Simulation summary

According to Boltzmann equation in PET-MAD, on a structure that the potential relaxed and DFT didn't, rhombohedral GaAlP2 [R3m, No. 160] (temperature: 300, grain: 20) has a share of the lattice thermal conductivity that is tunnelling between modes at 300 K by the Boltzmann equation in a learned potential of 0.39 %, a share of the heat-carrying phonons' scattering that is by four-phonon collisions at 300 K by the Boltzmann equation in a learned potential of 7.3 %, a free path beyond which half of the heat is carried at 300 K by the Boltzmann equation in a learned potential of 306.3 nm, a lattice thermal conductivity along a at 300 K by the Boltzmann equation in a learned potential of 55.78 W/(m K), a lattice thermal conductivity along b at 300 K by the Boltzmann equation in a learned potential of 55.78 W/(m K) and a lattice thermal conductivity along c at 300 K by the Boltzmann equation in a learned potential of 43.38 W/(m K).

At the Boltzmann equation in PET-MAD, on a structure that the potential relaxed and DFT didn't level, CuPd4O5 [C2/c] (temperature: 300) shows a share of the lattice thermal conductivity that is tunnelling between modes at 300 K by the Boltzmann equation in a learned potential of 1.00 %, a share of the heat-carrying phonons' scattering that is by four-phonon collisions at 300 K by the Boltzmann equation in a learned potential of 9.0 %, a free path beyond which half of the heat is carried at 300 K by the Boltzmann equation in a learned potential of 107.6 nm, a lattice thermal conductivity along a at 300 K by the Boltzmann equation in a learned potential of 30.28 W/(m K), a lattice thermal conductivity along b at 300 K by the Boltzmann equation in a learned potential of 31.86 W/(m K) and a lattice thermal conductivity along c at 300 K by the Boltzmann equation in a learned potential of 35.93 W/(m K).